Calculated properties

| Compound | Symmetry | Case | Theory | Remark | Result |
|---|---|---|---|---|---|
| ScMgRh2 | P4/mmm | - | r²SCAN | - | Re εr at 633 nm wavelength -0.62; absorptive part ε2 of the complex permittivity for 633 nm light 18 |
| Co1 La2 Mg1 Y1 | P4/mmm, #123 | - | r²SCAN | - | shear modulus 18.6 GPa; Young modulus 48.8 GPa; Poisson's ratio ν 0.31; mass per unit volume 4.95 g/cm³; hydrostatic bulk modulus 42.8 GPa; universal anisotropy 0.04 |
| AgTaO3–PbGeO3 heterointerface on PbGeO3(001) | - | - | a dielectric-dependent hybrid+SOC | this method failed a lab check: barrier for electrons | conduction band lineup (PbGeO3 measured from AgTaO3) -2.21 eV |
| Ca1 F6 Sn2 | P-1, #2 | - | r2SCAN+rVV10 shifted to the HSE06 gap | - | refractive index n (λ → ∞) 1.77; optical permittivity ε_opt 3.13; refractive index n (λ = 589 nm) 1.82; long-wavelength birefringence 0.057; Δn at 589 nm 0.075; Abbe number (νd) 22 |
| In2B2AsP3 | P3m1 | - | r²SCAN | - | ΔEf 0.04 eV per atom |
| Mo3 Po2 S4 | Cmcm, #63 | neutral vacant sulfur site, S-rich regime | HSE06+D3 | - | E_f 3.33 eV |
| Ir6 Nb1 W1 | P-6m2, #187 | - | r²SCAN | - | shortest Ir–Ir distance 2.71 Å; shortest W–Ir bond length 2.73 Å; shortest Nb–Ir bond length 2.74 Å |
| SnS2 on BiI3 | - | - | r2SCAN+rVV10 with HSE06 band edges | this method failed a lab check: barrier for holes | valence band lineup (BiI3 measured from SnS2) 0.567 eV |
| C3H3NO2S2 | P21/c, #14 | - | r2SCAN+rVV10 shifted to the HSE06 gap | - | refractive index n (λ → ∞) 2.07; optical permittivity ε_opt 4.26; refractive index n (λ = 589 nm) 2.22; long-wavelength birefringence 0.726; Δn at 589 nm 0.987; direct absorption edge (α = 1 μm⁻¹) 3.18 eV |
| crystalline MoRu/Al2O3 | - | - | r²SCAN | a learned potential made the glass | separated-electrode WF 4.565 eV; unrelaxed W_sep 2.143 J m⁻² |
| B2 Ir2 Sr1 | Fddd, #70 | - | r²SCAN | - | calculated electronic band gap 0.00 eV |
| amorphous O-Al-Hf (25 at.% Al and 12.5 at.% Hf, balance O) | - | iridium substituting for aluminum, arithmetic mean over sites | HSE | this method missed its lab check; a learned potential made the glass | vertical (Franck–Condon) 0 → +1 transition level above the VBM 1.04 eV; unrelaxed charge transition level, energy below E_CBM, 0 → +1 in the 0 geometry 4.69 eV; vertical (Franck–Condon) 0 → -1 transition level above the VBM 5.59 eV; unrelaxed charge transition level, energy below E_CBM, 0 → -1 in the 0 geometry 0.20 eV; vertical (Franck–Condon) -1 → 0 transition level above the VBM 1.79 eV; unrelaxed charge transition level, energy below E_CBM, -1 → 0 in the -1 geometry 3.94 eV |
| Cd1 Cu2 Se2 Si1 Te2 | Fmm2, #42 | (010) surface plane, terminated by a half layer of Cu over Te | r2SCAN+rVV10 | - | surface energy 0.67 J m⁻² |
| Pm-3n Cr3Si(110)/F-43m GaAs(110) interface | - | - | r2SCAN+rVV10 | - | shortest interfacial contact distance 2.30 Å; interface dipole potential step ΔV -0.333 eV |
| olivine ferric orthophosphate | Pnma, #62 | T = 300 K | r2SCAN+U | - | cutoff frequency for 50% of the phonon heat transport 68 cm^-1; cutoff frequency for 90% of the phonon heat transport 163 cm^-1 |
| Sr5OSe4 | I4 | - | r2SCAN+rVV10 | - | ΔEf -2.41 eV per atom |